Calculated properties

NaAlP2Se6 (C2)
functional: rVV10
volume of the conventional unit cell (20 atoms): 500.7 Å³
volume per atom: 25.04 Å³

SrCdSnS4 (I-4)
functional: r2SCAN+rVV10
volume of the conventional unit cell: 359.8 Å³
number of atoms in the cell: 14

KLi5F6 (C2/m)
functional: r2SCAN
volume of the conventional unit cell: 241.6 Å³
number of formula units Z: 2
volume per atom: 10.07 Å³

SnGe (F-43m)
functional: SevenNet-l3i5 (machine-learned potential)
volume of the conventional unit cell: 231.4 Å³
number of formula units Z: 4

Mg4As2Te (P4/mmm)
functional: PBEsol
volume of the conventional unit cell: 172.6 Å³
number of atoms in the cell: 7

Pt2AuZn (P4/mmm)
functional: r2SCAN
volume of the conventional unit cell: 61.08 Å³
number of formula units Z: 1
volume per atom: 15.27 Å³

Sr4Ni4SbAs3N2 (P1)
functional: r2SCAN
volume of the conventional unit cell: 274.5 Å³
number of atoms in the cell: 14

Ni9PdAl2 (P4/mmm)
functional: r2SCAN
volume of the conventional unit cell (12 atoms): 134.8 Å³

cubic PrH2
functional: r2SCAN
volume of the conventional unit cell: 171.8 Å³
number of formula units Z: 4
volume per atom: 14.32 Å³

Ca8N (Fm-3m)
functional: r2SCAN
volume of the conventional unit cell: 1285 Å³
number of formula units Z: 4

Pb2FeTaO6 (P4/mmm)
functional: PBEsol
remark: not the ground state
volume of the conventional unit cell: 125.8 Å³
number of formula units Z: 1

C10H10Br6IN2P (C2/m)
functional: r2SCAN+D4
volume of the conventional unit cell: 970.2 Å³
number of formula units Z: 2

BaMnSc2S5 (Cmc21)
functional: r2SCAN
volume of the conventional unit cell: 786.2 Å³
number of atoms in the cell: 36

Lu2Si2O7 (Fd-3m)
functional: PBEsol
volume of the conventional unit cell: 862.7 Å³
number of formula units Z: 8
volume per atom: 9.804 Å³

TaVO5 (Cmmm)
functional: r2SCAN
volume of the conventional unit cell (Z = 4): 478.5 Å³

CsTl2NbTe4 (I-42m)
functional: PET-OMAD-S (machine-learned potential)
volume of the conventional unit cell (16 atoms): 605.1 Å³

ordered KHgAs0.5Sb0.5 (P-6m2)
functional: PBE
volume of the conventional unit cell: 206.9 Å³
number of atoms in the cell: 6

Tl2ZnSiTe4 (I-42m)
functional: HSE06
volume of the conventional unit cell (16 atoms): 502.2 Å³

rock-salt KCl (Fm-3m)
functional: PBE
volume of the conventional unit cell: 262.4 Å³
number of formula units Z: 4
volume per atom: 32.80 Å³

V11Cr (Cmmm)
functional: r2SCAN
volume of the conventional unit cell (Z = 2): 313.8 Å³

Ce2FeO5 (Pnma)
functional: r2SCAN+U
volume of the conventional unit cell: 462.7 Å³
number of atoms in the cell: 32

Si2GeSn (R-3m)
functional: HISS
volume of the conventional unit cell (hexagonal axes): 572.1 Å³
number of formula units Z: 6

NaAgBr4 (P21/c)
functional: r2SCAN+rVV10
volume of the conventional unit cell (Z = 2): 336.6 Å³
volume per atom: 28.05 Å³

ScPd2Au (P4/mmm)
functional: r2SCAN+rVV10
volume of the conventional unit cell: 64.04 Å³
number of formula units Z: 1